Simulation summary

compound, symmetry, theory, result
In2FeCo9N3, #164, DFT (PBEsol), conventional cell volume (15 atoms) 158.7 Å³
Al4AsSb3, #38, PET-MAD-S 1.6 (machine-learned potential), cell volume 445.4 Å³; number of formula units Z 2
Pb2ZnO2Cl2, #12, r²SCAN+rVV10, conventional cell volume 276.9 Å³; number of atoms in the cell 14
PbLuCuS3, #63, r²SCAN+rVV10, cell volume 494.6 Å³; number of formula units Z 4
FeSn2, #140, r2SCAN meta-GGA, unit-cell volume (12 atoms) 231.2 Å³; volume per atom 19.27 Å³
ZnCd4S5, #82, HSE06 hybrid DFT, volume of the unit cell 485.8 Å³; number of formula units Z 2; volume per atom 24.29 Å³
In5As4Sb, #119, PET-OMAD-S (machine-learned potential), unit cell volume 589.4 Å³; number of formula units Z 2
Tl2CO3, #193, rSCAN, unit cell volume (Z = 2) 198.8 Å³
rosiaite-type MnSb2O6, -, r²SCAN+U+rVV10, unit cell volume 108.5 Å³; number of atoms in the cell 9
C13H11Br2N2Sb, Cm, PET-MAD-S 1.6 (machine-learned potential), cell volume 765.1 Å³; number of formula units Z 2
Ti3Sn2B4, #164, DFT (PBEsol), unit cell volume (9 atoms) 112.2 Å³
LuAlO3, #155, DFT (PBEsol), "volume of the unit cell (hexagonal axes, Z = 6) 328.4 Å³"
La2Rh2Cu, #15, r2SCAN meta-GGA, unit cell volume (20 atoms) 425.6 Å³
AlIn3Si2S2, C2, HSE06 hybrid DFT, unit cell volume 411.2 Å³; number of formula units Z 2; volume per atom 25.70 Å³
Hg6S5Se, #156, Stillinger-Weber (force field), volume of the conventional unit cell (12 atoms) 307.1 Å³; volume per atom 25.59 Å³
Ti3GaN4, #221, r2SCAN meta-GGA, cell volume (8 atoms) 77.03 Å³